First-principles data

We ran r2SCAN+rVV10 on cubic AlP(110) covered by cubic ZnSe(110) and found that its interfacial work of separation is 1.72 J m⁻², its smallest atom-to-atom distance between the two slabs is 2.31 Å and its dipole at the interface is -0.09 eV.